- Ba₂Fe₂Ge₂N in C2/m: r²SCAN 5p orbital population per Ba atom (occupied states) 6.0, centre of gravity of the occupied Ba 5p states with respect to the Fermi energy -13.49 eV, 3d orbital population per Fe atom (occupied states) 6.5, centre of gravity of the occupied Fe 3d states with respect to the Fermi energy -3.00 eV, 4s orbital population per Ge atom (occupied states) 1.7, centre of gravity of the occupied Ge 4s states with respect to the Fermi energy -8.43 eV
- 2H-MoSe2 in P63/mmc: r²SCAN+rVV10 4d orbital population per Mo atom (occupied states) 5.2, occupied Mo 4d band center relative to the valence band maximum -2.99 eV, 4p orbital population per Se atom (occupied states) 4.2, occupied Se 4p band center relative to the valence band maximum -3.51 eV